formula & space group & system & theory & remark & result \\
\hline
HBiSe₂O₆ & - & neutral Se vacancy (site 1 of 2) in a sheet, supercell size: 30 atoms & HSE06 & doubtful & electron affinity (EA) 3.21 eV \\
GaCrNbO₆ & #102 & (110)-oriented surface, top layer 3 O, then Ga₂Cr₂Nb₂O₆, from the bulk band edges & r2SCAN & - & surface electron affinity (EA) 6.15 eV \\
Ag2Mo2O7 & P-1 & (001) surface, ending in Ag over O, from the bulk band edges & HSE06 & - & surface electron affinity (EA) 3.67 eV \\
CuGaSeS & #9 & (110)-oriented surface, top layer Se, then Ga, from the bulk band edges & r2SCAN & - & surface electron affinity (EA) 4.25 eV \\
ZnIrF₆ & #148 & (01-12)-oriented surface, top layer F, then 2 F, from the bulk band edges & HSE06 & - & surface electron affinity (EA) 7.33 eV \\
K₂NaTlO₃ & #14 & (001)-oriented surface, top layer O, then 2 K, from the bulk band edges & HSE06 & - & surface electron affinity (EA) 2.78 eV \\
Zn₄Se₃S & #215 & (100)-oriented surface, top layer a half layer of Zn, then 2 Se, from the bulk band edges & HSE06 & - & surface electron affinity (EA) 3.39 eV \\
La₃PAs₂ & #71 & (001)-oriented surface, film thickness 12.9 Å & HSE06 & doubtful: this k-mesh is coarse for a metal & surface electron affinity (EA) 3.49 eV \\